crystal  space group  case  functional  remark  result
monoclinic La6Ir2In  C2/m  -  r²SCAN  -  states at Fermi level with spin-orbit coupling 0.72 per eV per atom
Cd3BN3  P4/mmm  -  WC  without LO-TO splitting  highest zone-center phonon 1668 cm⁻¹
orthorhombic La3CuO2S3  Pnma  -  r²SCAN  -  electron mass (along b) 0.57 m_e; electron mass (along a) 3.4 m_e; electron mass (along c) 5.2 m_e
Sc3Zr2Ag3  Immm  -  r²SCAN  -  elastic constant (C11) 126 GPa; elastic constant (C12) 67.0 GPa; elastic constant (C13) 77.1 GPa; elastic constant (C22) 141 GPa; elastic constant (C23) 55.8 GPa; elastic constant (C33) 111 GPa
tetragonal ZnTa2O6  P4_2/mnm  point defect Ta_i  DD-RSH-CAM  -  transition level above valence band (+5/+1) 4.25 eV; transition level below conduction band (+5/+1) 1.21 eV; transition level above valence band (+1/0) 4.50 eV; transition level below conduction band (+1/0) 0.96 eV
tetragonal Ga2TeSe4  I4/m  -  r²SCAN+rVV10  -  energy above hull 0.0 meV/atom; cohesive energy 3.28 eV/atom; density 5.36 g/cm³; formation energy with spin-orbit coupling -0.509 eV/atom
rhombohedral Cs6PaO6  R-3  -  r²SCAN+rVV10  -  magnetisation 0.036 T; spin polarisation at Fermi level -100 %
monoclinic K2Al2Sb3  P2_1/c  -  r²SCAN+rVV10  -  mean Bader basin volume (K) 23.5 Å³; mean Bader basin volume (Al) 10.9 Å³; mean Bader basin volume (Sb) 50.6 Å³
tetragonal VMo2B2  P4/mbm  -  r²SCAN  metallic, and in good metals electrons carry most of the heat  electronic thermal conductivity by Wiedemann Franz at 300 K 30 W/(m K); bulk over shear modulus 1.47; longitudinal sound speed 8.47 km/s; transverse sound speed 5.05 km/s; mean sound speed 5.59 km/s; Debye temperature 753 K; minimum lattice thermal conductivity 2.1 W/(m K)
tetragonal Sr2Mg3GaSn4  P-4m2  -  r²SCAN  -  quadrupole coupling size (Ga) 10.8 MHz; highest NQR line (Ga) 5.40 MHz
triclinic Li2TlPdBr6  P-1  -  r²SCAN+rVV10  -  energy above hull 61 meV/atom; cohesive energy 2.88 eV/atom; density 4.71 g/cm³; formation energy with spin-orbit coupling -0.968 eV/atom
monoclinic Sr2LaTaO6  P2_1/c  free carriers (electrons)  HSE06+SOC  -  Seebeck coefficient at 900 K (doping 1e+18 per cm³) -700 μV/K; Seebeck coefficient at 900 K (doping 1e+19 per cm³) -502 μV/K; Seebeck coefficient at 900 K (doping 1e+20 per cm³) -314 μV/K; Seebeck coefficient at 900 K (doping 1e+21 per cm³) -161 μV/K
tetragonal ordered Mg0.5Hg0.25Zn0.25Se  I-42m  point defect H_i  r²SCAN+rVV10 with HSE06 band edges  -  transition level above valence band (+1/-1) 1.75 eV; transition level below conduction band (+1/-1) 0.38 eV
β-Ga2O3  C2/m  point defect Ni_Ga (6-fold site), doped with 8.33% nickel  DFT-LDA  -  net spin moment of the cell 1 μB; largest spin moment on one atom 0.709 μB
Nd3Co13B2  P6/mmm  -  r²SCAN  -  formation energy -0.08 eV per atom
orthorhombic GaAl2P3  Imm2  -  r²SCAN  -  shear modulus 53 GPa; Young's modulus 134 GPa
monoclinic RaPt2S4  P2_1/m  -  r²SCAN  -  mean Bader charge (Ra) 1.57 e; mean Bader charge (Pt) 0.20 e; mean Bader charge (S) -0.49 e
monoclinic Tl2FeP2O6  C2/m  -  r²SCAN+U  -  sizes of spin moments (with spin-orbit coupling, Fe) 3.50 μB
orthorhombic CaZn2WN4  Pmn2_1  -  r²SCAN  -  energy above hull 4 meV/atom; cohesive energy 4.73 eV/atom; density 6.33 g/cm³; formation energy with spin-orbit coupling -0.705 eV/atom
V5Si3 on Si(110)  -  -  r²SCAN with HSE06 band edges  this method failed its lab check  electron barrier 0.54 eV; hole barrier 0.58 eV
orthorhombic Sc2Pd5Au  Pbam  -  r²SCAN  -  nearest neighbours (Sc–Pd) 2.77 Å; nearest neighbours (Pd–Au) 2.81 Å; nearest neighbours (Pd–Pd) 2.81 Å
rhombohedral Sb2Se2Te  R-3m  -  HSE03  -  computed smallest direct gap 0.648 eV
triclinic ordered CaZr0.5Ti0.5SiO5  P-1  -  r²SCAN  -  bulk modulus 126 GPa
Mn6Fe3Co2Ni  Cm  +1.5% biaxial strain in the (001) plane  PET-OMAD-S (machine-learned potential)  -  volume 10.2 Å³ per atom
orthorhombic Nb2Ni3Ga  Fmmm  -  r²SCAN  -  field gradient Vzz (Ga) 7.03 ×10²¹ V/m²; field gradient's asymmetry (Ga) 0.25; quadrupole coupling size (Ga) 29.1 MHz; highest NQR line (Ga) 14.7 MHz
hexagonal Rh3Cd  P6_3/mmc  -  r²SCAN+SOC  -  volume 15.0 Å³ per atom
rhombohedral MgNiF6  R-3  300 K  r²SCAN+U  -  lattice thermal conductivity (a) 9.4 W/(m K); lattice thermal conductivity (b) 9.4 W/(m K); lattice thermal conductivity (c) 13 W/(m K)
TbErNCl3  C2/m  -  r²SCAN+rVV10  -  formation energy -2.55 eV per atom
orthorhombic HoFeO3  Pnma  -  r²SCAN+U  -  electrons per atom (filled shells, Ho 5d) 1.2; band centre from the valence band top (filled shells, Ho 5d) -3.15 eV; electrons per atom (filled shells, Fe 3d) 5.7; band centre from the valence band top (filled shells, Fe 3d) -5.44 eV; electrons per atom (filled shells, O 2p) 5.1; band centre from the valence band top (filled shells, O 2p) -2.51 eV
monoclinic Ba2YCu5S6  C2/m  -  r²SCAN+SOC  The undoped crystal's own electrons and holes change the coefficient by 10 μV/K or more up to 10¹⁸ per cm³ at 900 K, and the second set's often at heavier doping and lower temperature too. Those values hang on the gap, and on giving electrons and holes the same relaxation time. r2SCAN usually makes a gap too narrow. HSE06 gives these bands a gap of 1.83 eV  undoped conductivity over relaxation time (600 K) 0.00017 ×10¹⁸ per Ω m s; undoped conductivity over relaxation time (900 K) 0.010 ×10¹⁸ per Ω m s
monoclinic VSi2O6  C2/c  -  r²SCAN+U  -  site moments (V) 0.79 μB
monoclinic FePt3Ga  C2/c  -  r²SCAN  -  volume 14.6 Å³ per atom